{"formula": "Fr3VBr6", "sg": "R-3c", "xc": "r²SCAN+U+rVV10", "total magnetic moment per formula unit [μB]": 2.0}
{"formula": "LiTl2MnBr6", "sg": "P21/c", "xc": "r²SCAN+U+rVV10", "total magnetic moment per formula unit [μB]": 4.0}
{"formula": "MnTcO4Br", "sg": "C2/m", "xc": "r²SCAN+U", "total magnetic moment per formula unit [μB]": 0.00}
{"formula": "KHgCl3", "sg": "Pnma", "xc": "r²SCAN+rVV10", "total magnetic moment per formula unit [μB]": 0.00}
{"formula": "Li5BiS4", "sg": "P2/m", "xc": "r²SCAN+D4", "total magnetic moment per formula unit [μB]": 0.00}
{"formula": "Cs2SrP2O6", "sg": "R-3m", "xc": "r2SCAN meta-GGA", "total magnetic moment per formula unit [μB]": 0.00}
{"formula": "NaTl3Cl4", "sg": "I-43m", "xc": "r²SCAN+rVV10", "total magnetic moment per formula unit [μB]": 0.00}
{"formula": "WVSe2Te2", "sg": "P-6m2", "xc": "rev-vdW-DF2", "remark": "another spin order may be lower", "total magnetic moment per formula unit [μB]": 0.93}
{"formula": "ThPtGe", "sg": "P63mc", "xc": "DFT (PBE)", "total magnetic moment per formula unit [μB]": 0.00}
{"formula": "Ta3W4N9", "sg": "P-31m", "xc": "r2SCAN meta-GGA", "total magnetic moment per formula unit [μB]": 0.00}
{"formula": "Zr5Ge3C", "sg": "P63/mcm", "xc": "DFT (PBE)", "total magnetic moment per formula unit [μB]": 0.00}
{"formula": "IrAlSi", "sg": "Amm2", "xc": "r2SCAN meta-GGA", "total magnetic moment per formula unit [μB]": 0.00}
{"formula": "BaTi2Nb2O6", "sg": "P4/mmm", "xc": "HSE06 hybrid DFT", "total magnetic moment per formula unit [μB]": 0.00}
{"formula": "KCu2VS4", "sg": "Ama2", "xc": "r²SCAN+rVV10", "total magnetic moment per formula unit [μB]": 0.00}
{"formula": "BePtSe3", "sg": "Pm", "xc": "r²SCAN+rVV10", "total magnetic moment per formula unit [μB]": 0.00}
{"formula": "IrAsSe", "sg": "P213", "xc": "r2SCAN meta-GGA", "total magnetic moment per formula unit [μB]": 0.00}
{"formula": "KCa15Sb8", "sg": "P4mm", "xc": "r²SCAN+rVV10", "total magnetic moment per formula unit [μB]": 1.00}
{"formula": "Ti6Ga2O", "sg": "Fm-3m", "xc": "r2SCAN meta-GGA", "total magnetic moment per formula unit [μB]": 0.00}
{"formula": "Cr2SeSCl2", "sg": "Pmm2", "xc": "r²SCAN+rVV10", "total magnetic moment per formula unit [μB]": 6.0}
{"formula": "CsTlBa2I6", "sg": "Pmn21", "xc": "DFT (PBE)", "total magnetic moment per formula unit [μB]": 0.00}
{"formula": "CrCo2In", "sg": "I4/mmm", "xc": "r2SCAN meta-GGA", "remark": "another spin order may be lower", "total magnetic moment per formula unit [μB]": 3.55}
{"formula": "BaMoPO6", "sg": "P312", "xc": "HSE06 hybrid DFT", "remark": "another spin order may be lower", "total magnetic moment per formula unit [μB]": 1.00}
{"formula": "RbAuH2", "sg": "I4/mcm", "xc": "r2SCAN meta-GGA", "total magnetic moment per formula unit [μB]": 0.00}
{"formula": "NiHfBr6", "sg": "P-31c", "xc": "r²SCAN+U+rVV10", "total magnetic moment per formula unit [μB]": 0.00}
{"formula": "K2TiO3", "sg": "Cmcm", "xc": "r2SCAN meta-GGA", "total magnetic moment per formula unit [μB]": 0.00}
{"formula": "hexagonal MnCoGe", "xc": "DFT (PBEsol)", "total magnetic moment per formula unit [μB]": 3.07}
{"formula": "LiCaBr3Cl2", "sg": "P21", "xc": "HSEsol", "total magnetic moment per formula unit [μB]": 0.00}
{"formula": "Ca2PdO4", "sg": "I4/mmm", "xc": "r2SCAN meta-GGA", "total magnetic moment per formula unit [μB]": 0.00}
{"formula": "HfCrSi2C4", "sg": "P3m1", "xc": "r²SCAN+rVV10", "remark": "another spin order may be lower", "total magnetic moment per formula unit [μB]": 2.0}
{"formula": "V2O5", "sg": "Pnma", "xc": "r²SCAN+U+rVV10", "total magnetic moment per formula unit [μB]": 0.00}
{"formula": "nissonite (Cu2Mg2(PO4)2(OH)2·5H2O)", "xc": "r²SCAN+U+rVV10", "total magnetic moment per formula unit [μB]": 0.00}
{"formula": "Rh3Zn2Al", "sg": "P4/mmm", "xc": "r2SCAN meta-GGA", "total magnetic moment per formula unit [μB]": 0.00}